We ran r2SCAN+rVV10 shifted to the HSE06 gap on CsAg2TaS4 [Ama2] and found that its energy at which direct absorption first reaches 1 per micrometre is 3.30 eV, its computed energy difference ΔE (absorption onset minus band gap) is 0.16 eV, its energy at which direct absorption first reaches 10 per micrometre is 3.50 eV, its direct optical absorption coefficient α at λ = 589 nm is 0.00 per μm and its η_max of an ideal 0.5 μm thick solar cell (direct transitions only) is 2.2 %.
We ran r2SCAN shifted to the HSE06 gap on monoclinic Na2LaSmS4 [P2/m] (remark: 4f levels left out) and found that its energy at which direct absorption first reaches 1 per micrometre is 3.70 eV, its computed energy difference ΔE (absorption onset minus band gap) is 0.48 eV, its energy at which direct absorption first reaches 10 per micrometre is 3.82 eV, its direct optical absorption coefficient α at λ = 589 nm is 0.00 per μm and its η_max of an ideal 0.5 μm thick solar cell (direct transitions only) is 0.6 %.
When orthorhombic MgHF [Pmn21] is calculated with r2SCAN shifted to the HSE06 gap, the energy at which direct absorption first reaches 1 per micrometre is 6.72 eV, the computed energy difference ΔE (absorption onset minus band gap) is 0.67 eV, the energy at which direct absorption first reaches 10 per micrometre is 6.94 eV, the direct optical absorption coefficient α at λ = 589 nm is 0.00 per μm and the η_max of an ideal 0.5 μm thick solar cell (direct transitions only) is 0.0 %.
When orthorhombic NaAuO2 (sodium aurate) [Cmcm] is calculated with r2SCAN shifted to the HSE06 gap, the energy at which direct absorption first reaches 1 per micrometre is 3.80 eV, the computed energy difference ΔE (absorption onset minus band gap) is 0.99 eV, the energy at which direct absorption first reaches 10 per micrometre is 4.19 eV, the direct optical absorption coefficient α at λ = 589 nm is 0.00 per μm and the η_max of an ideal 0.5 μm thick solar cell (direct transitions only) is 0.4 %.
We ran r2SCAN shifted to the HSE06 gap on rhombohedral Y2ScAlS6 [R3] and found that its energy at which direct absorption first reaches 1 per micrometre is 3.22 eV, its computed energy difference ΔE (absorption onset minus band gap) is 0.34 eV, its energy at which direct absorption first reaches 10 per micrometre is 3.44 eV, its direct optical absorption coefficient α at λ = 589 nm is 0.00 per μm and its η_max of an ideal 0.5 μm thick solar cell (direct transitions only) is 2.4 %.
We ran r2SCAN shifted to the HSE06 gap on trigonal PbSb2O6 (lead metaantimonate) [P-31m] and found that its energy at which direct absorption first reaches 1 per micrometre is 3.78 eV, its computed energy difference ΔE (absorption onset minus band gap) is 0.44 eV, its energy at which direct absorption first reaches 10 per micrometre is 4.71 eV, its direct optical absorption coefficient α at λ = 589 nm is 0.00 per μm and its η_max of an ideal 0.5 μm thick solar cell (direct transitions only) is 0.3 %.
When RbAgBrCl [Cmcm] is calculated with r2SCAN+rVV10 shifted to the HSE06 gap, the energy at which direct absorption first reaches 1 per micrometre is 3.99 eV, the computed energy difference ΔE (absorption onset minus band gap) is 0.83 eV, the energy at which direct absorption first reaches 10 per micrometre is 4.62 eV, the direct optical absorption coefficient α at λ = 589 nm is 0.00 per μm and the η_max of an ideal 0.5 μm thick solar cell (direct transitions only) is 0.1 %.
When triclinic Ba2B10O17 [P-1] is calculated with r2SCAN shifted to the HSE06 gap, the energy at which direct absorption first reaches 1 per micrometre is 7.91 eV, the computed energy difference ΔE (absorption onset minus band gap) is 0.28 eV, the energy at which direct absorption first reaches 10 per micrometre is 8.83 eV, the direct optical absorption coefficient α at λ = 589 nm is 0.00 per μm and the η_max of an ideal 0.5 μm thick solar cell (direct transitions only) is 0.0 %.
We ran r2SCAN+rVV10 shifted to the HSE06 gap on B5H9 [I4mm] and found that its energy at which direct absorption first reaches 1 per micrometre is 7.00 eV, its computed energy difference ΔE (absorption onset minus band gap) is 0.29 eV, its energy at which direct absorption first reaches 10 per micrometre is 7.29 eV, its direct optical absorption coefficient α at λ = 589 nm is 0.00 per μm and its η_max of an ideal 0.5 μm thick solar cell (direct transitions only) is 0.0 %.
When Cs2Li2TiSe4 [C222] is calculated with r2SCAN+rVV10 shifted to the HSE06 gap, the energy at which direct absorption first reaches 1 per micrometre is 3.17 eV, the computed energy difference ΔE (absorption onset minus band gap) is 0.32 eV, the energy at which direct absorption first reaches 10 per micrometre is 3.45 eV, the direct optical absorption coefficient α at λ = 589 nm is 0.00 per μm and the η_max of an ideal 0.5 μm thick solar cell (direct transitions only) is 2.9 %.
When tetragonal Rb3PdF5 [P4/mbm] is calculated with r2SCAN shifted to the HSE06 gap, the energy at which direct absorption first reaches 1 per micrometre is 4.79 eV, the computed energy difference ΔE (absorption onset minus band gap) is 0.08 eV, the energy at which direct absorption first reaches 10 per micrometre is 7.36 eV, the direct optical absorption coefficient α at λ = 589 nm is 0.00 per μm and the η_max of an ideal 0.5 μm thick solar cell (direct transitions only) is 0.0 %.
We ran r2SCAN+rVV10 shifted to the HSE06 gap on tunisite (NaCa2Al4(CO3)4(OH)8Cl) and found that its energy at which direct absorption first reaches 1 per micrometre is 7.43 eV, its computed energy difference ΔE (absorption onset minus band gap) is 0.21 eV, its energy at which direct absorption first reaches 10 per micrometre is 8.16 eV, its direct optical absorption coefficient α at λ = 589 nm is 0.00 per μm and its η_max of an ideal 0.5 μm thick solar cell (direct transitions only) is 0.0 %.